[r2SCAN] Ru₃MoZr₄ [P4/mmm]: ρλ along the worst axis = 22.4 ×10⁻¹⁶ Ω m²
[r2SCAN] Ag₂Pt₅Mg [I4/mmm]: ρλ along the worst axis = 29.8 ×10⁻¹⁶ Ω m²
[r2SCAN] AlMn₄Ti₅ [P4/mmm]: ρλ along the worst axis = 40.5 ×10⁻¹⁶ Ω m², spin polarisation of the current = -16 %
[r2SCAN] Cu₂RhLa [Pmmn]: ρλ along the worst axis = 16.5 ×10⁻¹⁶ Ω m²
[r2SCAN] BiPd₆Sb [Pmma]: ρλ along the worst axis = 21.0 ×10⁻¹⁶ Ω m²
[r2SCAN] Sn₃Ni₄Ca₂Ge [P4̄m2]: ρλ along the worst axis = 29.4 ×10⁻¹⁶ Ω m²
[r2SCAN] PdMgYb [Pnma]: ρλ along the worst axis = 21.6 ×10⁻¹⁶ Ω m²
[r2SCAN] GaMgCa₃ [Cmcm]: ρλ along the worst axis = 22.7 ×10⁻¹⁶ Ω m²
[r2SCAN] RuTi₂S₄ [C2/m]: ρλ along the worst axis = 29.6 ×10⁻¹⁶ Ω m²
[r2SCAN] UPt3 [P63/mmc]: ρλ along the worst axis = 20.6 ×10⁻¹⁶ Ω m², spin polarisation of the current = -9 %
[r2SCAN] AgPd₂Sr₂ [C2/c]: ρλ along the worst axis = 36.3 ×10⁻¹⁶ Ω m²
[r2SCAN] V₅Sb [Cmmm]: ρλ along the worst axis = 17.3 ×10⁻¹⁶ Ω m², spin polarisation of the current = 31 %
[r2SCAN] Au₆AgV [P4/mmm]: ρλ along the worst axis = 36.0 ×10⁻¹⁶ Ω m²
[r2SCAN] ZnAgBaGe₂ [I4̄m2]: ρλ along the worst axis = 20.5 ×10⁻¹⁶ Ω m²
[r2SCAN] AuCs₄Se [I4₁/amd]: ρλ along the worst axis = 217 ×10⁻¹⁶ Ω m²
[r2SCAN] GaInAg₆Sr₂ [C2/m]: ρλ along the worst axis = 28.3 ×10⁻¹⁶ Ω m²
[r2SCAN] Ga₃Ru₂NiZr₃ [P6̄2m]: ρλ along the worst axis = 35.2 ×10⁻¹⁶ Ω m²
[r2SCAN] GaMnTa [Imma]: ρλ along the worst axis = 57.0 ×10⁻¹⁶ Ω m²
[r2SCAN] CuPtNi₃ [C2/m]: ρλ along the worst axis = 12.7 ×10⁻¹⁶ Ω m², spin polarisation of the current = 44 %
[r2SCAN] BiAg₂Pd₂ [C2/m]: ρλ along the worst axis = 20.5 ×10⁻¹⁶ Ω m²
[r2SCAN+rVV10] BiLa₄NSe₂ [Cmcm]: ρλ along the worst axis = 75.1 ×10⁻¹⁶ Ω m²
[r2SCAN] PdSc₂Ge₂ [C2/m]: ρλ along the worst axis = 31.8 ×10⁻¹⁶ Ω m², spin polarisation of the current = 5 %
[r2SCAN] Al₂Pd₅Fe [Pbam]: ρλ along the worst axis = 21.1 ×10⁻¹⁶ Ω m², spin polarisation of the current = 39 %
[r2SCAN] Y₈Ge₅Bi [I4̄]: ρλ along the worst axis = 68.8 ×10⁻¹⁶ Ω m², spin polarisation of the current = 65 %